Within DFT (r2SCAN), TiVCu2Ge4 in P4mm is found to have a bulk resistivity at room temperature of 36.8 uOhm cm.

Within r2SCAN shifted to the HSE06 gap, orthorhombic AgBi₃O₄Cl₂ in Amm2 is found to have a n(0) of 2.22, a high-frequency relative permittivity of 4.93, a refractive index at a wavelength of 589 nm of 2.30, a double refraction at long wavelengths of 0.100, a birefringence (λ = 589 nm) of 0.110 and a νd of 22.

Within BEEF-vdW, orthorhombic LaCu₄Al in Cmmm is found to have an electronic density of states near the Fermi level (within about 0.4 eV) of 0.529 states/eV per atom.

Within DFT (PBEsol), monoclinic Ti₃VC₂Si₂ in Pm is found to have an average volume per atom of 12.3 Å3/atom.